At the r2SCAN level, CaGeS2 [Pmc21] (at 600 K) shows a lattice thermal conductivity within one 100 nm grain (a) of 1.6 W/(m K), a lattice thermal conductivity within one 100 nm grain (b) of 1.3 W/(m K) and a lattice thermal conductivity within one 100 nm grain (c) of 0.81 W/(m K).

According to r2SCAN, Ca₂Pd₃Bi [R-3m, No. 166] has a mean Bader basin volume (Ca) of 14.4 Å³, a mean Bader basin volume (Pd) of 23.5 Å³ and a mean Bader basin volume (Bi) of 27.2 Å³.

According to r2SCAN, La₂RhCuAs₂O₂ [P-4m2, No. 115] (remark: metallic, and in good metals electrons carry most of the heat) has a bulk over shear modulus of 2.30, a longitudinal sound speed of 4.51 km/s, a transverse sound speed of 2.36 km/s, a mean sound speed of 2.64 km/s, a Debye temperature of 299 K and a minimum lattice thermal conductivity of 0.74 W/(m K).

According to HSE06 + SOC, conduction electrons in Ca₃MgSe₄ [P4/mmm, No. 123] has a Seebeck coefficient at 600 K (doping 1e+18 per cm³) of -526 μV/K, a Seebeck coefficient at 600 K (doping 1e+19 per cm³) of -330 μV/K, a Seebeck coefficient at 600 K (doping 1e+20 per cm³) of -153 μV/K and a Seebeck coefficient at 600 K (doping 1e+21 per cm³) of -64 μV/K.

According to r2SCAN shifted to the HSE06 gap, Ag₅BiS₄ [Immm, No. 71] has a refractive index at 589 nm (along a) of 3.70, a refractive index at 589 nm (along b) of 3.89 and a refractive index at 589 nm (along c) of 3.67.

According to r2SCAN+U shifted to the HSE06 gap, weberite-type Ag2NiCrF7 [Imma] has a refractive index at 589 nm (along a) of 1.64, a refractive index at 589 nm (along b) of 1.66 and a refractive index at 589 nm (along c) of 1.66.

At the HSE06 level, (NH₄)₃Al₂(PO₄)₃ [C2/c, No. 15] shows a computed band gap of 6.84 eV.

According to r2SCAN, the Mössbauer signal from 193Ir nuclei in IrPSe [Pmn2₁, No. 31] has an isomer shift against Ir metal (Ir) of 0.06 mm/s.

According to r2SCAN+rVV10, Cr3MoSe8 [Pm] (at 300 K) has a median speed (heat carriers along the best direction) of 2.3 km/s and a median lifetime (heat carriers along the best direction) of 27 ps.

According to PBEsol, TaAu₄ [I4/mmm, No. 139] (remark: doubtful: it relaxed to a cell whose proportions differ from the given one's by over 8%) has a density of states within about 0.4 eV of the Fermi level of 0.448 states/eV per atom, a shear modulus (Hill average) of 45.13 GPa, a Young's modulus (Hill average) of 125.3 GPa, a Poisson's ratio (Hill average) of 0.388, a longitudinal speed of sound in a polycrystal of 3.610 km/s and a transverse speed of sound in a polycrystal of 1.545 km/s.

According to r2SCAN, GaTaO₄ (gallium orthotantalate) [C2/m, No. 12] has a lowest optical phonon at the zone centre (negative if imaginary) of 88.06 cm⁻¹, a mean electronic relative permittivity of 3.948 and a long-wavelength refractive index (mean over directions) of 1.987.

At the r2SCAN level, CdZrF6 [Fm-3m] shows an energy above hull of 37 meV/atom, a cohesive energy of 4.94 eV/atom and a density of 3.48 g/cm³.

According to HLE16, K₂Ba₂GaBO₆ [Cm, No. 8] has a mean electronic relative permittivity of 2.701 and a long-wavelength refractive index (mean over directions) of 1.643.

At the r2SCAN+U level, NaNiP₃O₉ [R3, No. 146] shows a site moments (Ni) of 1.74 μB.

According to r2SCAN, TaNi2P2 [P-3m1] has a nearest neighbours (Ni–P) of 2.17 Å and a nearest neighbours (Ta–P) of 2.60 Å.

At the r2SCAN+U level, FeZrF6 [Immm] shows an energy above hull of 22 meV/atom and a density of 3.20 g/cm³.